Computed values

Crystal  Symmetry  Theory  Remark  Site magnetic moment (max.) [Bohr magnetons]  Magnetization [T]  Absolute value of the spin polarization at E_F [%]  Ferromagnetic stabilization energy relative to the lowest competing magnetic order [meV per magnetic atom]
Mn3Zn2Ge5 (manganese zinc germanide)  Cmcm, no. 63  DFT-r2SCAN  the magnetic order is undecided  3.84  0.44  5  -1